[r²SCAN] rhombohedral Re3HfS4Te4 in R3m, neutral interstitial Hf, calculated in a cell of 24 atoms: density of states within about 0.4 eV of the Fermi level = 0.342 states/eV per atom
[r²SCAN] Ta4Nb3Pt in P4/mmm: shear modulus = 80.7 GPa, Young's modulus = 215 GPa, Poisson ratio = 0.33, density = 14.2 g/cm³, hydrostatic bulk modulus = 210 GPa, universal anisotropy index = 0.01
[r²SCAN+rVV10] SrGe3Se4 in Pm: electron density of states mass = 0.53 m_e, effective density of conduction states at 300 K = 9.7e+18 per cm³, distance to the next conduction band = 0.52 eV, hole mass = 0.56 m_e, hole density of states mass = 0.60 m_e, effective density of valence states at 300 K = 1.2e+19 per cm³
[HSE] trigonal Ti4Li2O9 in P3c1: net magnetic moment = 0.00 μB per atom